Simulation summary

* CaNi2Sn [P63/mmc]: r²SCAN D(EF) 0.53 per eV per atom
* AuBi2Sn [P4/nmm]: r2SCAN+rVV10 D(EF) 0.45 per eV per atom
* Al7Ba2Pd [P-4m2]: r²SCAN D(EF) 0.45 per eV per atom
* PtRhSn2 [Pmc21]: r²SCAN D(EF) 0.23 per eV per atom
* C14 ScFe2 [P63/mmc]: r²SCAN D(EF) 0.69 per eV per atom
* AlPt3Y3 [Cmcm]: r²SCAN D(EF) 0.50 per eV per atom
* La3Pd2Rh2Sn4 [Immm]: r²SCAN D(EF) 0.50 per eV per atom